compound, space group, case, theory, remark, result
Al3Cu, R-3m, "(11-20) face, t_film = 5.6 Å", MS-B86bl, doubtful, average DOS within approximately ±0.2 eV of the Fermi level 0.319 states/eV per atom
TiMg3BaN4, Cm, p-type conduction, r2SCAN + spin-orbit coupling, -, "S (900 K, doping 1e+18 cm⁻³) 815 uV/K; S (900 K, doping 1e+19 cm⁻³) 617 uV/K; S (900 K, doping 1e+20 cm⁻³) 419 uV/K; S (900 K, doping 1e+21 cm⁻³) 228 uV/K"
α-lead(II) oxide, -, -, HSE06 hybrid DFT, -, valence-band Nv*K* at the HSE06 level 2.8; smallest principal hole effective mass (HSE06) 0.86 m₀; HSE06-calculated hole mass mh along the highest-mass direction 3.19 m₀; minimum vertical separation between the two highest valence bands near the VBM (HSE06) 1.93 eV; assured HSE06 complexity factor for holes 2.8; assured hole DOS mass mdh calculated with the HSE06 hybrid functional 3.31 m₀
Ba2RuRhGe2, P-4m2, -, r2SCAN+rVV10, -, elastic modulus c11 125 GPa; elastic modulus c12 42.3 GPa; elastic modulus c13 15.8 GPa; elastic modulus c33 15.1 GPa; elastic modulus c44 10.8 GPa; elastic modulus c66 61.0 GPa
Li4KCsSb2, Pmm2, -, r2SCAN+rVV10, -, density-of-states mass of conduction electrons 0.31 m₀; Nc at 300 K 4.3e+18 per cm³; energy of the next conduction band above the lowest one 0.69 eV; effective mass of holes 0.48 m₀; valence-band density-of-states effective mass 1.1 m₀; Nv at 300 K 2.8e+19 per cm³
ScYSe2, R-3m, -, DFT (PBEsol), -, stiffness matrix element C13 77.06 GPa; stiffness matrix element C33 113.0 GPa; stiffness matrix element C44 71.62 GPa; orientationally averaged unscreened plasma frequency 5.819 eV; basal-plane Drude plasma energy ħω_p 5.769 eV; unscreened plasma frequency along c 5.920 eV
Sn5Pd2Ba, Immm, -, r2SCAN meta-GGA, -, Pd quadrupolar coupling magnitude 27.0 MHz; position of the highest-frequency peak in the palladium NQR spectrum 8.10 MHz
Rh2Zr3, P4/mmm, -, r2SCAN meta-GGA, -, λ_dip (reflectance) 460 nm; reflectivity at the dip wavelength 41 %
Bi2PdRb2, Cmcm, -, r2SCAN+rVV10 shifted to the HSE06 gap, -, "calculated blueshift of the absorption onset from the bandgap 0.22 eV; linear absorption coefficient (direct transitions, 589 nm) 45 per μm; η_max of an ideal 0.5 μm thick solar cell (direct transitions only) 22.8 %"
bcc Nb(100) grown on cubic Xe(100), -, -, r2SCAN+rVV10, this method failed a lab check: work of separation, W_sep 0.193 J m-2
In3BAs4, Imm2, -, PET-MAD-S 1.6 (machine-learned potential), -, lowest Γ-point phonon frequency excluding acoustic modes (imaginary reported as negative) -57.56 cm^-1
Np3CeRb3S8, R-3m, -, r2SCAN+rVV10, -, DOS at the Fermi level (SOC included) 0.56 per eV per atom
TiSr2O3F2, P4/nmm, -, r2SCAN meta-GGA, -, highest polar LO phonon frequency 893 cm^-1
Cr2B, Fddd, -, r2SCAN meta-GGA, -, maximum spin moment within an atomic sphere 1.15 μ_B; average spin splitting within 1 eV below the valence band maximum 0.044 eV; splitting between spin-up and spin-down bands averaged over the bottom 1 eV of empty states 0.066 eV; maximum spin polarisation of the current 37 %; energy by which the best altermagnetic configuration is favored over the best non-altermagnetic one 11 meV per magnetic atom
BaMo3O10, P21/c, interstitial O, r2SCAN with HSE06 band edges, -, unpaired-spin count for q = +4 0.00; unpaired-spin count for q = +3 1; unpaired-spin count for q = +2 0.00; unpaired-spin count for q = +1 1; unpaired-spin count for q = 0 0.00; unpaired-spin count for q = -2 0.00
Be3MgTeSe3, Pmn21, -, r2SCAN meta-GGA, -, formation enthalpy -0.9 eV atom⁻¹
Zn2Pt2Mg3, C2/m, -, r2SCAN meta-GGA, -, electronic DOS at the Fermi energy 0.30 per eV per atom
Ba9Ge4O, I4/m, absolute temperature 300 K, r2SCAN meta-GGA, -, "κ_lat (a axis) 0.44 W/(m·K); κL,b 0.44 W/(m·K); lattice thermal conductivity along the c axis 0.70 W/(m·K)"
In2ZnRh2Mg5, P4/mbm, -, r2SCAN meta-GGA, -, principal component of the electric field gradient at the rhodium site 2.51 ×10²¹ V/m²; EFG asymmetry (Rh) 0.46; principal component of the electric field gradient at the zinc site -4.33 ×10²¹ V/m²; EFG asymmetry (Zn) 0.00; Zn quadrupolar coupling magnitude 12.8 MHz; position of the highest-frequency peak in the zinc NQR spectrum 3.83 MHz
InCmBr6, C2, -, r2SCAN+rVV10, -, net magnetic moment 7 μB per formula unit; magnetisation μ0M 0.31 T
Sn2ZnO5, Cmcm, mobile electrons, r2SCAN + spin-orbit coupling, -, "S (600 K, doping 1e+18 cm⁻³) -406 uV/K; S (600 K, doping 1e+19 cm⁻³) -216 uV/K; S (600 K, doping 1e+20 cm⁻³) -71 uV/K"
BiMgSr2P, Cmc21, -, r2SCAN+rVV10, -, VB1–VB2 splitting 0.05 eV
Zn2Ca, P63/mmc, -, r2SCAN meta-GGA, "metallic, and in good metals electrons carry most of the heat", κel at 300 K from the Wiedemann–Franz relation 31 W/(m·K); B/G ratio 1.63; longitudinal acoustic velocity 4.52 km s⁻¹; transverse speed of sound 2.63 km s⁻¹; average sound speed v_avg 2.92 km s⁻¹; Debye temperature θD 323 K; κ_min 0.75 W/(m·K)
CeHBrCl, P63mc, -, r2SCAN+rVV10, -, energy above the ground-state hull 0.0 meV atom⁻¹; cohesion energy 4.28 eV atom⁻¹; D_calc 4.58 g/cm³